triclinic Gd$_2$O$_9$W$_2$ (P-1, #2) / DFT (r2SCAN) / rms vibrational amplitude of O in the a direction at 298 K 0.086 Å / RMS atomic displacement (O, b axis, 298 K) 0.085 Å / O c-axis RMS displacement at 298 K 0.089 Å
orthorhombic scandium niobate (Pnc2, #30), interstitial scandium, in the growth that favours it most / r2SCAN with HSE06 band edges (remark: further charges may be stable) / charge-state +3 formation energy (E$_F$ at the VB maximum) -8.16 eV / charge-state +2 formation energy (E$_F$ at the VB maximum) -4.35 eV / charge-state +1 formation energy (E$_F$ at the VB maximum) -0.26 eV / charge-state 0 formation energy (E$_F$ at the VB maximum) 3.76 eV